DFT (r2SCAN) run on Na2BiNbO6 in R3 finished: volume of the conventional unit cell (hexagonal axes, Z = 3) = 372.6 Å³